- NbMoN2 in Pmma, orthorhombic: MACE-MPA-0 (machine-learned potential) volume of the conventional unit cell (8 atoms) 84.03 Å³